Formula; Space group; System; Method; Lowest energy found relative to the nearest-neighbour configuration for defects 4.7 Å apart in charge state +1 [eV]
zinc-blende GaAs; F-43m; In on Ga's site next to S on As's site; r2SCAN meta-GGA; 0.17